1. Sn4PdNi2 (space group No. 166): DFT (r2SCAN) (ρλ)_max (worst transport axis) 25.5 ×10⁻¹⁶ Ω m²
2. Sn2CdPbSe4 (space group No. 10), +0.75% [100] uniaxial strain: hybrid DFT (HSE06) calculated energy gap 0.0 eV
3. CrSCl (space group No. 59): rVV10 max. atomic spin moment ms 2.811 μ_B
4. titanite (TiCaSiO5) (space group No. 15), Li replacing Ca (Li_Ca): r²SCAN with HSE06 band edges ZPL of the conduction-band-to-defect transition (initial charge state 0) 3.55 eV, structural relaxation energy after a defect of charge 0 captures an electron 1.71 eV, mean energy of the phonons coupled to electron capture by a center of charge 0 67 meV, Huang–Rhys factor (lower bound) for electron capture in the 0 charge state 25.6, classical barrier for nonradiative electron capture in the 0 charge state 0.49 eV, PL peak position for radiative electron capture by the 0 charge state 1.84 eV
5. Ba4In2Te2Se5 (space group P4/mbm), Zn on In's site: r²SCAN+rVV10, against HSE06's band edges EA − EV 0.36 eV, ionization energy of the deepest defect level, measured from the nearer band edge 0.36 eV
6. SiPF7(0001) surface (space group No. 160): r²SCAN+rVV10 surface energy γ 0.1 J m-2
7. CrSn4Se8 (space group R-3m): r²SCAN+rVV10 V/N 25 Å^3/atom
8. Pd2Ni2Ti3P4 (space group No. 6): hybrid DFT (HSE06) calculated energy gap 0.0 eV
9. ZrSbP3O12 (space group No. 161): DFT (r2SCAN) E_hull 3 meV atom⁻¹, cohesive energy per atom 5.56 eV per atom, ρ 3.38 g/cm3, SOC-corrected formation energy -2.475 eV per atom
10. PdN2O6 (space group No. 14), Cl replacing O (Cl_O), defect on 4e at 0.03, 0.19, 0.21, at the chemical potentials of the phases the host would decompose to: r²SCAN+rVV10 with HSE06 band edges defect formation energy at mid-gap 2.74 eV
11. ZnBa2B6O12 (space group No. 2): DFT (r2SCAN) electric field gradient (EFG) Vzz at zinc nuclei 9.76 ×10²¹ V/m², electric field gradient asymmetry η at the zinc nucleus 0.38, absolute value of eQV_zz/h at the zinc nucleus 28.8 MHz, highest pure quadrupole resonance frequency of zinc 8.41 MHz
12. Zr3Pb4O10 (space group No. 139): DFT (PBEsol) me* 0.39 m_e